K3AgPu2Se6 [C2/m, #12] by r2SCAN+rVV10 → largest local spin moment inside an integration sphere 4.20 μ_B
Ba8Bi7NiO24 [R-3, #148] by r2SCAN meta-GGA → mean atomic volume 15.8 Å³/atom
calcium-ferrite-type NaFeSnO4 by r2SCAN+U → density 5.48 g/cc, energy above the lowest-energy combination of other phases 23 meV/atom
amorphous Ti0.6Zn0.4O1.6 on GaN by r2SCAN with hybrid band edges (remark: a learned potential made the glass) → valence band offset (VBO, barrier for holes) 0.86 eV
Mo5CrSi2 [P-4m2, #115] by r2SCAN meta-GGA → 450 nm reflectance 58 %, 550 nm reflectance 61 %, 633 nm reflectance 61 %, 650 nm reflectance 61 %
ZnSiP [C2/m], at 300 K by r2SCAN meta-GGA → median v_g of heat-carrying phonons along the direction of lowest κ 1.5 km s⁻¹, median τ_ph (heat carriers, lowest-κ direction) 15 ps
AlAsBr6 [C2/m, #12] by r2SCAN+rVV10 → hole effective mass m_h* at 4° from [100] 2.0 m₀, hole eff. mass (b direction) 3.3 m₀, hole mass 4° off the ab-plane normal 13 m₀
C6H12O [Pc, #7] by r2SCAN+rVV10 → modulus of rigidity 6.7 GPa, Young's modulus E 16.9 GPa, Poisson's coefficient ν 0.25, density 1.18 g/cc, bulk modulus −V(∂P/∂V) 11.1 GPa, universal elastic anisotropy (A_U) 0.63
GaPSe3S [P1] by r2SCAN+rVV10 and r2SCAN → largest thickness-shear coupling k² 0.5 %, largest thin-film piezoelectric coefficient e_31,f 0.15 C/m2, maximum energy harvesting figure of merit 0.27 GPa
ε-HfH2 [I4/mmm], electrons by r2SCAN + spin-orbit coupling (remark: The undoped crystal's own electrons and holes change the coefficient by 10 μV/K or more up to 10²¹ per cm³ at 300 K, up to 10²¹ at 600 K and up to 10²¹ at 900 K, and the second set's often at heavier doping and lower temperature too. Those values hang on the overlap, and on giving electrons and holes the same relaxation time. r2SCAN can close a real gap. HSE06 gives these bands no gap) → largest ratio of power factor to scattering time at room temperature 0.85 ×10¹⁰ W/(m K² s), largest ratio of power factor to scattering time at 600 K 4.9 ×10¹⁰ W/(m K² s), largest ratio of power factor to scattering time at 900 K 13 ×10¹⁰ W/(m K² s)
TlAgThSe3 [Cmcm] by r2SCAN+rVV10 → shortest Ag–Se distance 2.61 angstrom, shortest Th–Se distance 2.93 angstrom, shortest Tl–Se distance 3.27 angstrom
Rb2AgAu3I8 [C2/c, #15] by r2SCAN+rVV10 → C11 25.9 GPa, C12 13.8 GPa, C13 9.6 GPa, C22 26.1 GPa, C23 12.8 GPa, C33 24.3 GPa
zeta-Mn2N [Pbcn, #60] by r2SCAN meta-GGA → average linear thermal expansivity at room temperature 13.2 ppm/°C, mean linear CTE at room temperature (full QHA) 13.9 ppm/°C, electronic part of the thermal expansion -0.2 ppm/°C, mean Gruneisen coefficient γ(300 K) 1.34, rate of pressure rise with temperature at constant volume at room temperature 4.3 MPa/K, relative volume increase due to zero-point motion 1.00 % of volume
Ba2Zn7Ga [P-4m2, #115] by optPBE-vdW → electronic DOS in a window of about ±0.2 eV centered on the Fermi energy 0.689 states/eV per atom
ZrTiCS [P63mc, #186] by r2SCAN meta-GGA → mean Zr Bader volume 12.4 Å^3, mean Ti Bader volume 9.0 Å^3, mean C Bader volume 14.3 Å^3, mean S Bader volume 20.3 Å^3
Cu3Si, (0001) film, ≈8 Å thick, Cu → Pd substitution at the outermost Cu sites by DFT (PBEsol) (remark: doubtful) → workfunction 5.00 eV